Computed values

With r²SCAN+rVV10, we obtain for orthorhombic SrCaMgSbAs (space group No. 36) an upper limit of the phonon spectrum of 293 cm⁻¹, a frequency of the uppermost LO branch as q → 0 of 292 cm⁻¹, an average phonon frequency of 149 cm⁻¹, an equivalent Debye temperature for the first phonon frequency moment of 286 K, a largest gap in the phonon spectrum of 0 cm⁻¹ and a vibrational zero-point energy of 27.8 meV/atom.

Calculations on rhombohedral KPt2S3 (space group No. 166) with r2SCAN yield an upper limit of the phonon spectrum of 366 cm⁻¹, an average phonon frequency of 207 cm⁻¹, an equivalent Debye temperature for the first phonon frequency moment of 396 K, a largest gap in the phonon spectrum of 83 cm⁻¹, a vibrational zero-point energy of 38.4 meV/atom and a mass-specific isochoric heat capacity at 298 K of 0.257 J/(g K).

Calculations on tetragonal EuCuSeF (space group No. 129) with r2SCAN yield an upper limit of the phonon spectrum of 366 cm⁻¹, a frequency of the uppermost LO branch as q → 0 of 366 cm⁻¹, an average phonon frequency of 145 cm⁻¹, an equivalent Debye temperature for the first phonon frequency moment of 278 K, a largest gap in the phonon spectrum of 19 cm⁻¹ and a vibrational zero-point energy of 26.9 meV/atom.

Calculations on monoclinic Li4Ca3Si2N6 (space group No. 12) with r2SCAN yield an upper limit of the phonon spectrum of 971 cm⁻¹, a frequency of the uppermost LO branch as q → 0 of 971 cm⁻¹, an average phonon frequency of 433 cm⁻¹, an equivalent Debye temperature for the first phonon frequency moment of 830 K, a largest gap in the phonon spectrum of 43 cm⁻¹ and a vibrational zero-point energy of 80.5 meV/atom.

Calculations on orthorhombic GaSbO4 (space group No. 65) with r2SCAN yield an upper limit of the phonon spectrum of 823 cm⁻¹, a frequency of the uppermost LO branch as q → 0 of 796 cm⁻¹, an average phonon frequency of 407 cm⁻¹, an equivalent Debye temperature for the first phonon frequency moment of 781 K, a largest gap in the phonon spectrum of 0 cm⁻¹ and a vibrational zero-point energy of 75.7 meV/atom.

With r2SCAN, we obtain for tetragonal Ca5Ge3H (space group No. 140) an upper limit of the phonon spectrum of 894 cm⁻¹, an average phonon frequency of 222 cm⁻¹, an equivalent Debye temperature for the first phonon frequency moment of 426 K, a largest gap in the phonon spectrum of 578 cm⁻¹, a vibrational zero-point energy of 41.3 meV/atom and a mass-specific isochoric heat capacity at 298 K of 0.473 J/(g K).

Calculations on monoclinic MnFe3Te4 (space group No. 8) with r2SCAN (remark: may be too low, without LO-TO splitting) yield an upper limit of the phonon spectrum of 225 cm⁻¹.

With r2SCAN, we obtain for trigonal Ag6Mo2O7ClF3 (space group No. 156) an upper limit of the phonon spectrum of 858 cm⁻¹, an average phonon frequency of 252 cm⁻¹, an equivalent Debye temperature for the first phonon frequency moment of 484 K, a largest gap in the phonon spectrum of 272 cm⁻¹, a vibrational zero-point energy of 46.9 meV/atom and a mass-specific isochoric heat capacity at 298 K of 0.386 J/(g K).

With r2SCAN, we obtain for cubic Nb4Ni2C (space group No. 227) an upper limit of the phonon spectrum of 658 cm⁻¹, an average phonon frequency of 242 cm⁻¹, an equivalent Debye temperature for the first phonon frequency moment of 465 K, a largest gap in the phonon spectrum of 308 cm⁻¹, a vibrational zero-point energy of 45.1 meV/atom and a mass-specific isochoric heat capacity at 298 K of 0.304 J/(g K).

With r²SCAN+U, we obtain for orthorhombic FeIn2PuO8 (space group No. 65) an upper limit of the phonon spectrum of 729 cm⁻¹, an average phonon frequency of 326 cm⁻¹, an equivalent Debye temperature for the first phonon frequency moment of 626 K, a largest gap in the phonon spectrum of 0 cm⁻¹, a vibrational zero-point energy of 60.7 meV/atom and a mass-specific isochoric heat capacity at 298 K of 0.361 J/(g K).

With r²SCAN+rVV10, we obtain for cubic SrCaAuSb (space group No. 216) an upper limit of the phonon spectrum of 195 cm⁻¹, a frequency of the uppermost LO branch as q → 0 of 169 cm⁻¹, an average phonon frequency of 95 cm⁻¹, an equivalent Debye temperature for the first phonon frequency moment of 182 K, a largest gap in the phonon spectrum of 10 cm⁻¹ and a vibrational zero-point energy of 17.7 meV/atom.

With r2SCAN, we obtain for pyrite PtP2 an upper limit of the phonon spectrum of 526 cm⁻¹, an average phonon frequency of 302 cm⁻¹, an equivalent Debye temperature for the first phonon frequency moment of 580 K, a largest gap in the phonon spectrum of 61 cm⁻¹, a vibrational zero-point energy of 56.3 meV/atom and a mass-specific isochoric heat capacity at 298 K of 0.240 J/(g K).

With r2SCAN, we obtain for conichalcite CaCu(AsO4)(OH) an upper limit of the phonon spectrum of 3333 cm⁻¹, a frequency of the uppermost LO branch as q → 0 of 3333 cm⁻¹, an average phonon frequency of 519 cm⁻¹, an equivalent Debye temperature for the first phonon frequency moment of 995 K, a largest gap in the phonon spectrum of 2179 cm⁻¹ and a vibrational zero-point energy of 96.5 meV/atom.

With r2SCAN, we obtain for monoclinic Rb2MoO4 an upper limit of the phonon spectrum of 908 cm⁻¹, a frequency of the uppermost LO branch as q → 0 of 907 cm⁻¹, an average phonon frequency of 294 cm⁻¹, an equivalent Debye temperature for the first phonon frequency moment of 565 K, a largest gap in the phonon spectrum of 456 cm⁻¹ and a vibrational zero-point energy of 54.8 meV/atom.

Calculations on monoclinic Li5AlS4 (space group No. 11) with r2SCAN yield an upper limit of the phonon spectrum of 518 cm⁻¹, a frequency of the uppermost LO branch as q → 0 of 518 cm⁻¹, an average phonon frequency of 272 cm⁻¹, an equivalent Debye temperature for the first phonon frequency moment of 521 K, a largest gap in the phonon spectrum of 0 cm⁻¹ and a vibrational zero-point energy of 50.6 meV/atom.

With r²SCAN+rVV10, we obtain for orthorhombic ZnBeTe2 (space group No. 31) an upper limit of the phonon spectrum of 473 cm⁻¹, a frequency of the uppermost LO branch as q → 0 of 465 cm⁻¹, an average phonon frequency of 200 cm⁻¹, an equivalent Debye temperature for the first phonon frequency moment of 383 K, a largest gap in the phonon spectrum of 167 cm⁻¹ and a vibrational zero-point energy of 37.1 meV/atom.

With r²SCAN+U, we obtain for CuFe5O8 (space group F-43m) (remark: may be too low, without LO-TO splitting) an upper limit of the phonon spectrum of 649 cm⁻¹.

With r2SCAN, we obtain for rhombohedral Bi2ScInO6 (space group No. 146) an upper limit of the phonon spectrum of 645 cm⁻¹, an average phonon frequency of 290 cm⁻¹, an equivalent Debye temperature for the first phonon frequency moment of 556 K, a largest gap in the phonon spectrum of 53 cm⁻¹, a vibrational zero-point energy of 53.9 meV/atom and a mass-specific isochoric heat capacity at 298 K of 0.306 J/(g K).

With r²SCAN+rVV10, we obtain for monoclinic C6H7NS (space group No. 7) an upper limit of the phonon spectrum of 3174 cm⁻¹, an average phonon frequency of 1173 cm⁻¹, an equivalent Debye temperature for the first phonon frequency moment of 2251 K, a largest gap in the phonon spectrum of 923 cm⁻¹, a vibrational zero-point energy of 218.2 meV/atom and a mass-specific isochoric heat capacity at 298 K of 1.05 J/(g K).

Calculations on monoclinic SrBeF4 (space group No. 14) with r2SCAN yield an upper limit of the phonon spectrum of 957 cm⁻¹, a frequency of the uppermost LO branch as q → 0 of 957 cm⁻¹, an average phonon frequency of 343 cm⁻¹, an equivalent Debye temperature for the first phonon frequency moment of 659 K, a largest gap in the phonon spectrum of 192 cm⁻¹ and a vibrational zero-point energy of 63.8 meV/atom.

With r2SCAN, we obtain for cubic Pd2Sc2O7 (space group No. 227) an upper limit of the phonon spectrum of 746 cm⁻¹, an average phonon frequency of 398 cm⁻¹, an equivalent Debye temperature for the first phonon frequency moment of 764 K, a largest gap in the phonon spectrum of 50 cm⁻¹, a vibrational zero-point energy of 74.1 meV/atom and a mass-specific isochoric heat capacity at 298 K of 0.482 J/(g K).

Calculations on ZnNiFe4O8 (space group R3m) with r²SCAN+U yield an upper limit of the phonon spectrum of 684 cm⁻¹, an average phonon frequency of 357 cm⁻¹, an equivalent Debye temperature for the first phonon frequency moment of 685 K, a largest gap in the phonon spectrum of 0 cm⁻¹, a vibrational zero-point energy of 66.4 meV/atom and a mass-specific isochoric heat capacity at 298 K of 0.565 J/(g K).

Calculations on tetragonal Nb4CrSi3 (space group No. 140) with r2SCAN yield an upper limit of the phonon spectrum of 470 cm⁻¹, an average phonon frequency of 246 cm⁻¹, an equivalent Debye temperature for the first phonon frequency moment of 472 K, a largest gap in the phonon spectrum of 20 cm⁻¹, a vibrational zero-point energy of 45.8 meV/atom and a mass-specific isochoric heat capacity at 298 K of 0.346 J/(g K).

Calculations on tetragonal KAgF4 (space group No. 140) with r2SCAN yield an upper limit of the phonon spectrum of 630 cm⁻¹, a frequency of the uppermost LO branch as q → 0 of 630 cm⁻¹, an average phonon frequency of 240 cm⁻¹, an equivalent Debye temperature for the first phonon frequency moment of 461 K, a largest gap in the phonon spectrum of 201 cm⁻¹ and a vibrational zero-point energy of 44.7 meV/atom.